Simulation summary

Li₂Ag₂TiS₄ (I4̄2m) / r2SCAN meta-GGA / Cv (T = 50 K): 56.7 J/(mol K) / Cv (T = 100 K): 115.2 J/(mol K) / Cv (T = 200 K): 179.1 J/(mol K) / Cv (T = 298 K): 201.6 J/(mol K) / Cv (T = 600 K): 217.8 J/(mol K) / Cv (T = 1000 K): 222.3 J/(mol K)
Cr₃O₄ (I4₁/amd) / r²SCAN+U / Cv (T = 50 K): 11.9 J/(mol K) / Cv (T = 100 K): 39.9 J/(mol K) / Cv (T = 200 K): 95.9 J/(mol K) / Cv (T = 298 K): 128.8 J/(mol K) / Cv (T = 600 K): 161.0 J/(mol K) / Cv (T = 1000 K): 169.4 J/(mol K)